Calculated properties

r2SCAN gives MgCd3Te4 (space group Amm2, #38) a powder d of 37.4 pm/V, a largest d with pump and harmonic polarised alike of 52.2 pm/V and a Miller ratio of 0.200 pm/V. r2SCAN gives Rh6IrPd (space group P4/mmm, #123) an interband ε2 (3 eV) of 16 and an interband ε2 (5 eV) of 4.1. r2SCAN predicts that GaAl4P5 (space group I-4, #82) has a lowest optical phonon at the zone centre (negative if imaginary) of 142.7 cm⁻¹, a mean electronic relative permittivity of 7.702, a long-wavelength refractive index (mean over directions) of 2.775 and a birefringence (extraordinary less ordinary index) of -0.001. r2SCAN with HSE06 band edges predicts that a VRh3/4H-SiC(000-1) Schottky contact (remark: this method failed its lab check) has an electron barrier of 2.11 eV and a hole barrier of 1.02 eV. HSE06 predicts that YPt2B2C (space group I4/mmm, #139) has an energy of formation of -0.7 eV/atom. r2SCAN gives Ti3Ni2Pt (space group P2/m, #10) an energy of formation of -0.6 eV/atom. r2SCAN+U predicts that Eu2Mo2O7 (space group R-3m) has a log moment slope with log volume of 0.09 and a hydrostatic bulk modulus of 181 GPa. r2SCAN+rVV10 gives CuScSnTe3 (space group Pnma) a nearest neighbours (Cu–Te) of 2.54 Å, a nearest neighbours (Sc–Te) of 2.90 Å and a nearest neighbours (Sn–Te) of 3.19 Å.